{"formula": "WSe2F2", "sg": "Cmcm", "xc": "rev-vdW-DF2", "remark": "doubtful: two programs disagree under rev-vdW-DF2", "theoretical band gap [eV]": 0.61}
{"formula": "MgPd3Sn", "sg": "C2/c", "xc": "r²SCAN", "free-carrier plasma energy without interband screening [eV]": 6.26, "lowest bare plasma energy over all polarisations [eV]": 4.78, "−Re(ε)/Im(ε) at a wavelength of 633 nm": 0.85, "solar absorptance α_s (opaque) [%]": 32, "luminous transmittance of a 10 nm thick film [%]": 44, "width of the photon-energy range with hyperbolic dispersion [eV]": 0.00}
{"formula": "HfMnAl2", "sg": "Cmcm", "xc": "r2SCAN+SOC", "magnetic anisotropy constant K [MJ/m³]": 2.27, "magnetocrystalline anisotropy energy [meV per magnetic atom]": 0.94, "μ₀H_K [T]": 12, "dimensionless magnetic hardness (κ)": 3.42, "theoretical maximum energy product [kJ/m³]": 48, "spin magnetization μ₀M [T]": 0.49}
{"formula": "Ba2Zn3As2O2", "sg": "I4/mmm", "case": "p-type transport", "xc": "HSE06+SOC", "Seebeck coefficient α for a doping density of 1e+18/cm³ at 900 K [uV/K]": 586, "Seebeck coefficient α for a doping density of 1e+19/cm³ at 900 K [uV/K]": 436, "Seebeck coefficient α for a doping density of 1e+20/cm³ at 900 K [uV/K]": 250, "Seebeck coefficient α for a doping density of 1e+21/cm³ at 900 K [uV/K]": 98}
{"formula": "cesium tetrabromopalladate(II) (Cs2PdBr4)", "sg": "P4/mmm", "xc": "r2SCAN+SOC", "valence-band spin splitting Δ_v [meV]": 0.00, "valence-band spin-splitting coefficient α [eV Å]": 0.00, "spin splitting of the conduction band [meV]": 0.00, "spin-splitting coefficient α_CB [eV Å]": 0.00}
{"formula": "Ti6SiC2", "sg": "P-6", "xc": "r²SCAN", "average DOS within approximately ±0.4 eV of the Fermi level [states/eV per atom]": 0.557, "mixing energy relative to Ti2Si and Ti2C in the P-62m structure [meV/atom]": -19.98}
{"formula": "LaIrH6", "sg": "R-3m", "xc": "TM", "hole effective mass (harmonic mean over directions) [m0]": 0.473}
{"formula": "trimanganese silicide (Mn3Si)", "sg": "P63/mmc", "measured": "Mn3Si (Fm-3m): formation enthalpy = -136.8 kJ/mol, or -0.35451 eV/atom", "xc": "MACE-MPA-0 (machine-learned potential)", "remark": "not the ground state", "ΔH_f [eV/atom]": -0.30}
{"formula": "Ca3Rh2Au", "sg": "P4/mmm", "xc": "r²SCAN", "optical dielectric constant (real part, 633 nm)": -8.4, "ε_2 at 633 nm": 12}
{"formula": "ordered ZnSe0.25S0.75", "sg": "R3m", "case": "electron carriers", "xc": "r2SCAN+SOC", "Seebeck coefficient α for a doping density of 1e+18/cm³ at 600 K [uV/K]": -367, "Seebeck coefficient α for a doping density of 1e+19/cm³ at 600 K [uV/K]": -181, "Seebeck coefficient α for a doping density of 1e+20/cm³ at 600 K [uV/K]": -57}
{"formula": "Sc6C2O", "sg": "Pnnm", "xc": "r²SCAN", "average Bader volume per Sc atom [Å3]": 14.9, "average Bader volume per C atom [Å3]": 20.4, "average Bader volume per O atom [Å3]": 13.2}
{"formula": "VIrPd2", "sg": "Ama2", "xc": "r²SCAN", "ρλ along the worst axis [×10⁻¹⁶ Ω m²]": 46.2}